First-principles data

[r2SCAN+rVV10] YGe(010) on Te2O5(001): shortest distance across = 2.11 Å, interface dipole = -2.72 eV
[r2SCAN+rVV10] FeAl6(100) on SiC(110) (F-43m): shortest distance across = 2.01 Å, interface dipole = -0.95 eV
[r2SCAN+rVV10] P-43m Cu3TaS4(110) on Pnma Sb2Se3(101): shortest distance across = 2.27 Å
[r2SCAN+rVV10] TaO2(100) on CaTiO3(001): shortest distance across = 1.82 Å, interface dipole = 1.47 eV
[r2SCAN+rVV10] IrGe(011) on AlN(11-20): shortest distance across = 1.98 Å, interface dipole = 0.695 eV
[r2SCAN+rVV10] Tb(0001) on WSe2(0001): shortest distance across = 2.85 Å, interface dipole = -0.93 eV
[r2SCAN+rVV10] PdAs2(100) on AgGaSe2(101): shortest distance across = 2.43 Å, interface dipole = 0.27 eV
[r2SCAN+rVV10] TlI(010) on SiC2N4(111): shortest distance across = 2.49 Å
[r2SCAN+rVV10] TiAlN2(001) [rock salt (100)] on SrAs(10-10): shortest distance across = 2.60 Å, interface dipole = -0.98 eV
[r2SCAN+rVV10] cubic TaN(100) on CuAlTe2(001): shortest distance across = 2.85 Å, interface dipole = -2.15 eV
[r2SCAN+rVV10] P42/mbc PdSe(001) on I41/a BaMoO4(001): shortest distance across = 2.19 Å
[r2SCAN+rVV10] Zr5Ge3(0001) on KYS2(0001): shortest distance across = 2.62 Å, interface dipole = 2.54 eV